Simulation summary

- C$_{12}$H$_{12}$Cl$_{4}$N$_{2}$O$_{2}$Pu [P-1]: r²SCAN+rVV10 shifted to the HSE06 gap long-wavelength index of refraction 1.88, electronic contribution to the dielectric constant 3.54, n(589 nm) 1.98, Δn(λ → ∞) 0.432, birefringence Δn at 589 nm 0.563, direct absorption onset at α = 1 μm⁻¹ 3.07 eV
- KBrCl$_{2}$ [P6$_{3}$/mmc]: DFT (PBEsol) enthalpy of formation -1.13 eV atom⁻¹
- Sr3B2S6 [C2/c]: r2SCAN meta-GGA rigidity modulus 22.3 GPa, Young's modulus E 56.2 GPa, Poisson ratio 0.26, ρ 3.07 g cm⁻³, bulk modulus 39.1 GPa, universal elastic anisotropy (A$_{U}$) 0.34
- CdPb$_{6}$Te$_{7}$ [I4/mmm]: evGW0@r²SCAN calculated band gap 0.96 eV
- HfSc$_{2}$SrO$_{6}$ [R-3]: HSE06 hybrid DFT average volume per atom 14.0 Å³/atom
- NaZnPO4 [P21/c]: r2SCAN meta-GGA 1D u$_{rms}$(Na) at 0 K 0.067 Å, 1D u$_{rms}$(Zn) at 0 K 0.045 Å, 1D u$_{rms}$(P) at 0 K 0.043 Å, 1D u$_{rms}$(O) at 0 K 0.064 Å
- Al$_{2}$MnZr [Cmcm]: r2SCAN meta-GGA saturation magnetisation μ_0M_s 0.49 T, degree of spin polarisation at the Fermi energy -9 %
- KMn(HSO$_{4}$)(SO$_{4}$)·2H$_{2}$O [P1]: r²SCAN+U energy above the ground-state hull 3 meV atom⁻¹, ρ 2.50 g cm⁻³
- TiSc$_{3}$ [P6$_{3}$/mmc]: r2SCAN meta-GGA reflectivity (450 nm) 56 %, reflectivity (550 nm) 53 %, reflectivity (633 nm) 56 %, reflectivity (650 nm) 56 %
- alpha-cristobalite GeO2 [P41212], O vacancy, in the growth that favours it most: r²SCAN with HSE06 band edges formation energy (charge +1, Fermi level at VBM) -1.01 eV, formation energy (charge 0, Fermi level at VBM) 0.66 eV, formation energy (charge -1, Fermi level at VBM) 6.02 eV, formation energy (charge -2, Fermi level at VBM) 11.95 eV
- Pt$_{2}$W [I4/mmm]: DFT-LDA DOS within ~0.2 eV of E$_{F}$ 0.532 states/eV per atom, mean Fermi speed 2.497 10⁵ m/s
- V$_{4}$SnTe$_{8}$ [F-43m]: HSE06 hybrid DFT calculated spin-resolved band gap (one channel) 0.53 eV
- VMg$_{2}$N$_{3}$ [C2/c]: r2SCAN meta-GGA zz component of the Mg electric-field-gradient tensor in its principal axis system -0.092 ×10²¹ V/m², EFG asymmetry parameter η at the Mg site 0.54, Mg quadrupolar coupling magnitude 0.442 MHz, highest NQR transition frequency for Mg 0.126 MHz, zz component of the V electric-field-gradient tensor in its principal axis system 7.52 ×10²¹ V/m², EFG asymmetry parameter η at the V site 0.01
- SnHgCu$_{2}$Se$_{3}$Te [Cm]: HSE06 hybrid DFT (remark: doubtful) calculated band gap 0.32 eV
- Ga$_{2}$Cu$_{2}$Sr [P4/nmm]: r2SCAN meta-GGA NN Cu–Ga separation 2.46 Å, NN Sr–Cu separation 3.28 Å
- In$_{2}$HgCs$_{2}$Br$_{6}$ [P-1]: r²SCAN+rVV10 enthalpy of formation -1.23 eV atom⁻¹